Computed values

Compound; Symmetry; Theory; Result
Ca2VO4; P-1; r2SCAN+U; unit-cell volume (Z = 2) 168.1 Å³
monoclinic HfZrSiGe; #6; PET-MAD-S 1.6 (machine-learned potential); "unit-cell volume 143.1 Å³; number of formula units Z 2"
α-ThSi2-type lanthanum digermanide; -; r2SCAN meta-GGA; volume of the unit cell (Z = 4) 289.3 Å³
tetragonal Mg2CuZnO4; #123; MACE-MPA-0 (machine-learned potential); "unit cell volume 78.20 Å³; number of formula units Z 1; volume per atom 9.775 Å³"
Sr2HfNbO6; I4/m; r2SCAN meta-GGA; unit cell volume (Z = 2) 267.2 Å³
rhombohedral Ag2Cl3; #167; r2SCAN meta-GGA; "unit cell volume (hexagonal axes) 686.2 Å³; number of atoms in the cell 30"
rhombohedral ZnAlAsS; #160; r2SCAN meta-GGA; "unit cell volume (hexagonal axes) 255.3 Å³; number of formula units Z 3"
Mg3CdN2I2; Cmm2; DFT (PBEsol); unit cell volume (16 atoms) 352.5 Å³
cubic AuAg2; #225; MACE-MPA-0 (machine-learned potential); "cell volume 266.0 Å³; number of atoms in the cell 12"
rhombohedral scandium(III) telluride; #166; r2SCAN+D4; unit-cell volume (hexagonal axes, Z = 3) 453.4 Å³
tetragonal copper(II) oxide; #129; DFT-LDA; unit cell volume (Z = 2) 43.75 Å³
orthorhombic AlZrSc5Sn; #38; DFT (PBEsol); volume of the unit cell (Z = 2) 341.4 Å³